First-principles data

[GGA-PBEsol] inverse Heusler AlCoTi2: lowest optical phonon at the zone centre (negative if imaginary) = 163.4 cm⁻¹
[r2SCAN+rVV10] film of MoP (0001) [P-6m2] on Bi2O2Se (112) [I4/mmm]: shortest distance across = 2.15 Å
[r2SCAN meta-GGA] Li4YOsO6 (lithium yttrium osmium oxide) in No. 5: calculated least direct gap = 1.65 eV, calculated band gap with spin-orbit coupling = 1.37 eV
[r2SCAN+U] Zn2Mo3O8 (zinc molybdenum oxide) in No. 186, at 600 K: lattice thermal conductivity (a) = 5.5 W/(m K), lattice thermal conductivity (b) = 5.5 W/(m K), lattice thermal conductivity (c) = 3.4 W/(m K)
[r2SCAN+rVV10] LiPu2Cl6 in P21/c: magnetisation = 0.62 T, spin polarisation at Fermi level = 100 %
[r2SCAN meta-GGA] Ba3ScCO3F7 in No. 63: electron effective mass = 39.00 electron masses
[r2SCAN meta-GGA] Ba-Ni-Ga-Sn compound Ba2Ni4Ga3Sn in No. 115: shear modulus = 19.9 GPa, Young's modulus = 53.7 GPa, Poisson ratio = 0.35, density = 7.00 g/cm³, hydrostatic bulk modulus = 55.9 GPa, universal anisotropy index = 0.96
[r2SCAN meta-GGA] Ba-Pd-Zn-Sn compound Ba2Pd3ZnSn4 in No. 115: width of hyperbolic range = 0.00 eV, mean interband ε2 from 800 to 2500 nm = 30
[r2SCAN meta-GGA] PdRuF6 (palladium ruthenium fluoride) in No. 163: gap slope with pressure = 6.7 meV/GPa, calculated gap slope with log volume = -0.32 eV, calculated least direct gap slope with log volume = -0.19 eV, log moment slope with log volume = 0.15, hydrostatic bulk modulus = 47.3 GPa
[r2SCAN meta-GGA] TaNb2VTe8 in P-3m1 (remark: the magnetic order is undecided): magnetic moment = 0.15 μB per atom
[HSE06 hybrid DFT] Y-Cu-Sn compound YCuSn in No. 186: calculated band gap with spin-orbit coupling = 0.00 eV
[r2SCAN meta-GGA] La3AuO6 (lanthanum gold oxide) in No. 10: highest phonon frequency = 660 cm-1, highest longitudinal phonon frequency at gamma = 660 cm-1, mean phonon frequency = 282 cm-1, Debye temperature of the mean phonon frequency = 541 K, widest phonon gap = 0 cm-1, zero point energy = 52.4 meV/atom
[r2SCAN meta-GGA] Sc-Co-Al compound Sc8CoAl2 in No. 71: bulk modulus = 68 GPa
[r2SCAN+rVV10] Cu2RbBr2Cl in No. 63: mean Bader charge (Rb) = 0.86 e, mean Bader charge (Cu) = 0.52 e, mean Bader charge (Br) = -0.62 e, mean Bader charge (Cl) = -0.67 e
[r2SCAN meta-GGA] IrGa contact to Si (111): interface energy = -0.02 J/m²
[r2SCAN+rVV10] C13H9N3O6S2 in No. 2: volume = 10.5 Å³ per atom
[r2SCAN+rVV10] Na3BaAs2 (sodium barium arsenide) in No. 71: electron mass (along c) = 0.34 m_e, electron mass (along b) = 0.74 m_e, electron mass (along a) = 1.3 m_e
[r2SCAN+rVV10] OsAg24P7Te32 in No. 1: density = 6.36 g/cm³, energy above competing phases = 135 meV/atom, cohesive energy = 2.91 eV/atom, states at Fermi level = 0.00 per eV per atom
[r2SCAN meta-GGA] Sc7B8O3 in P-3m1: volume = 10.3 Å³ per atom
[r2SCAN+rVV10] melt-quenched amorphous Ti22.2Nb9.5O68.3 (remark: a learned potential made the glass): harmonic heat capacity (500 K) = 0.718 J/(g K), harmonic heat capacity (600 K) = 0.746 J/(g K)
[r2SCAN meta-GGA] Ba2Ta2TeO10 in Pbca, at 600 K: median free path (heat carriers) = 14 nm, median speed (heat carriers) = 2.2 km/s, median lifetime (heat carriers) = 6.1 ps
[r2SCAN meta-GGA] amorphous Fe72B15Zr7Cr6 (remark: a learned potential made the glass): density = 7.262 g/cm³, formation energy = 0.051 eV/atom
[DFT-LDA] Sr-Ca-Cu compound SrCa2Cu in No. 99: formation energy = 0.01 eV per atom
[r2SCAN meta-GGA] PdPtZnGa in F-43m: permittivity at 633 nm (ε1) = -7.6, permittivity at 633 nm (ε2) = 5.4
[r2SCAN+rVV10] Sc6Sb5Te in No. 12: field gradient Vzz at Sb = -2.33 10²¹ V/m², asymmetry η of the gradient at Sb = 0.17, frequency of ¹²¹Sb's highest NQR line = 9.10 MHz
[r2SCAN meta-GGA] La-Pd-Ag compound LaPd5Ag2 in No. 139: mean Bader basin volume (La) = 17.8 Å³, mean Bader basin volume (Pd) = 17.7 Å³, mean Bader basin volume (Ag) = 16.1 Å³
[r2SCAN + SOC] La3ScO6 in R-3, electrons: Seebeck coefficient at 900 K (doping 1e+18 per cm³) = -764 μV/K, Seebeck coefficient at 900 K (doping 1e+19 per cm³) = -566 μV/K, Seebeck coefficient at 900 K (doping 1e+20 per cm³) = -371 μV/K, Seebeck coefficient at 900 K (doping 1e+21 per cm³) = -195 μV/K
[r2SCAN + SOC] K2InCrF6 (potassium indium chromium fluoride) in No. 59: magnetic anisotropy constant = 0.0025 MJ/m³, magnetic anisotropy energy = 0.0028 meV per magnetic atom, spin magnetisation = 0.19 T
[Stillinger-Weber (force field)] Cd4SSe3 in No. 31, at 3 GPa: lowest optical phonon at the zone centre (negative if imaginary) = 78.07 cm⁻¹
[derived from HSE06, and from the study of a defect (r2SCAN, against HSE06's band edges, with one trapped carrier's self-interaction removed), and from the study of a defect (r2SCAN, against HSE06's band edges)] SrTi3O7 (strontium titanium oxide) in No. 11, H interstitial: formation energy of H⁺ at hydrogen's donor level = 1.66 eV
[r2SCAN meta-GGA] Y-Sc-Co-In compound Y3Sc3CoIn2 in No. 189: electrons per atom (filled shells, Y 4d) = 2.1, band centre from the Fermi level (filled shells, Y 4d) = -1.36 eV, electrons per atom (filled shells, Sc 3d) = 1.7, band centre from the Fermi level (filled shells, Sc 3d) = -1.21 eV, electrons per atom (filled shells, Co 3d) = 7.9, band centre from the Fermi level (filled shells, Co 3d) = -1.57 eV
[r2SCAN+rVV10 with HSE06 band edges] Fd-3m LaRh2(100) on P4/nmm Ba2OTe(001) (remark: this method failed a lab check: a barrier's change between two metals on one substrate): electron barrier = 0.35 eV, hole barrier = 2.06 eV